Computed values

Crystal  Space group  System  Method  Remark  Result
YFe₂B₂  I4/mmm  -  r2SCAN  -  magnitude of e²qQ/h at the B site 0.814 MHz; frequency of the uppermost B NQR line 0.407 MHz
TaPt₂Cu  Pmmm  -  HSE06  -  heat of formation -0.62 eV atom⁻¹
AgTa3O8  Ibam  -  HSE06  -  magnetic moment per atom 0.00 μ_B/atom
TeSe₃O₈  Pm  -  PBEsol  doubtful: it includes the strain energy of another functional's geometry  heat of formation -0.74 eV atom⁻¹
ThCr2Si2-type LaCo₂Si₂  I4/mmm  (001) facet, top layer Si, then 2 Co and, on the other side, top layer La, then Si  r2SCAN  -  mean surface energy γ 1.42 J m⁻²; tensile surface stress averaged over both faces and all in-plane directions 1.1 N/m
wurtzite AlN  P63mc  Zn on Al's site  r2SCAN with HSE06 band edges  further charges may be stable  300 K emission peak width (FWHM) for capture of a CBM electron by the 0 charge state 0.51 eV
CsCl-type YTl  Pm-3m  -  r2SCAN  -  interband ε_2 at 3 eV 10; interband ε_2 at 5 eV 9.4
Mn₃I₇Br  P3m1  -  r2SCAN+U+rVV10  -  minimum manganese–bromine bond distance d_min 2.72 Å; minimum manganese–iodine bond distance d_min 2.83 Å